orthorhombic Mo$_2$NiB$_2$ was studied in DFT (r2SCAN), where its phonon cutoff energy equals 84 meV.
Within DFT (r2SCAN), P3 Sc4 Se1 (Cmmm, No. 65) is found to have a phonon cutoff energy of 44 meV.
Conduction electrons in 3R-CuInO$_2$ was studied in PBEsol on HSE06 bands, where its phonon cutoff energy equals 87 meV.
Within DFT (r2SCAN), Ba1 Ga2 Si2 Sr1 (P-3m1, No. 164) is found to have a phonon cutoff energy of 45 meV.
Within PBEsol + SOC, Pt1 Sb1 Sr1 (P-6m2, No. 187) is found to have a phonon cutoff energy of 25 meV.
Cu3 Ni1 (C2/m, No. 12) was studied in DFT (r2SCAN), where its phonon cutoff energy equals 35 meV.
Within PBEsol on HSE06 bands + SOC, hole carriers in hexagonal Li$_2$O$_2$ (remark: At their thermal speed the carriers would travel less than 0.5 nm between collisions, so transport in bands, which the calculation assumes, doesn't hold) is found to have a phonon cutoff energy of 100 meV.
Within DFT (r2SCAN), O1 Si3 Ti5 (P6$_3$/mcm, No. 193) is found to have a phonon cutoff energy of 68 meV.
Within DFT (r2SCAN), C2 Ni1 Y1 (Amm2, No. 38) is found to have a phonon cutoff energy of 170 meV.
Within PBEsol on HSE06 bands + SOC, hole carriers in chalcopyrite CuBSe$_2$ (I-42d, No. 122) is found to have a phonon cutoff energy of 76 meV.
Within DFT (r2SCAN), Ru1 Si1 (Immm, No. 71) is found to have a phonon cutoff energy of 67 meV.
Er1 Rh2 Si2 (I4/mmm, No. 139) was studied in DFT (r2SCAN), where its phonon cutoff energy equals 58 meV.
As2 Ho1 Ni4 (P4$_2$/mnm, No. 136) was studied in DFT (r2SCAN), where its phonon cutoff energy equals 35 meV.
Ni4 Si1 Sm1 (Cmmm, No. 65) was studied in DFT (r2SCAN), where its phonon cutoff energy equals 48 meV.
ErZn12 (I4/mmm) was studied in DFT (r2SCAN), where its phonon cutoff energy equals 36 meV.
HfTiN2 (P4/mmm) was studied in DFT (r2SCAN), where its phonon cutoff energy equals 80 meV.
half-Heusler MgNiSb (F-43m, No. 216) was studied in DFT (r2SCAN), where its phonon cutoff energy equals 33 meV.
Within DFT (r2SCAN), Co2 Si2 Tb1 (I4/mmm, No. 139) is found to have a phonon cutoff energy of 50 meV.